First-principles data

formula & symmetry & theory & formation energy per atom [eV per atom] \\
\hline
La8P3NS3 & No. 166 & DFT-PBEsol & -1.70 \\